Computed values

With r2SCAN+rVV10 with HSE06 band edges, we obtain for Fd-3m NdMg2(110) on I-42d SiO2(100) (remark: this method failed a lab check: a barrier's change between two metals on one substrate; 4f levels left out) a Schottky barrier height for electrons of 2.48 eV and a Schottky barrier height for holes of 5.35 eV.

Calculations on a fluorite-type PrH2(110) contact on hexagonal GaN(11-20) with r2SCAN+rVV10 with HSE06 band edges (remark: this method failed a lab check: a barrier's change between two metals on one substrate; 4f levels left out) yield a Schottky barrier height for electrons of 0.828 eV and a Schottky barrier height for holes of 2.37 eV.

With r2SCAN with HSE06 band edges, we obtain for Pt2Si on ZnSe(001) (remark: this method failed a lab check: a barrier's change between two contacts on one III–V crystal; this method failed a lab check: a barrier's change between two nitrides or other such compounds on Si or Ge) a Schottky barrier height for electrons of 0.86 eV and a Schottky barrier height for holes of 1.43 eV.

With r2SCAN with HSE06 band edges, we obtain for a film of ScSi on Ga2AsSb(110) (remark: this method failed a lab check: a barrier's change between two contacts on one III–V crystal; this method failed a lab check: a barrier's change between two nitrides or other such compounds on Si or Ge) a Schottky barrier height for electrons of 0.00 eV and a Schottky barrier height for holes of 0.41 eV.

Calculations on an orthorhombic YSi(010) contact on orthorhombic AlTaO4(010), fit 2 with r2SCAN+rVV10 with HSE06 band edges (remark: this method failed a lab check: a barrier's change between two metals on one substrate) yield a Schottky barrier height for electrons of 0.262 eV and a Schottky barrier height for holes of 4.72 eV.

With r2SCAN+rVV10 with HSE06 band edges, we obtain for monolayer GeS on ZrC(100) (remark: the sheet didn't stay whole; this method failed a lab check: a barrier's change between two contacts, against spectra) a Schottky barrier height for electrons of 1.325 eV and a Schottky barrier height for holes of 1.075 eV.

Calculations on an orthorhombic Cu3Ge(100) contact on orthorhombic Ag2SiO3(010) with r2SCAN+rVV10 with HSE06 band edges (remark: this method failed a lab check: a barrier's change between two metals on one substrate) yield a Schottky barrier height for electrons of 0.20 eV and a Schottky barrier height for holes of 1.82 eV.

Calculations on a cubic YMg(100) contact on tetragonal AlInAs2(001) [zincblende (100)] with r2SCAN+rVV10 with HSE06 band edges (remark: this method failed a lab check: a barrier's change between two metals on one substrate) yield a Schottky barrier height for electrons of 0.586 eV and a Schottky barrier height for holes of 0.812 eV.